Calculated properties

compound	space group	functional	unit cell volume (16 atoms) [Å³]
TlFeS₂	C2/m	r2SCAN+rVV10	374.4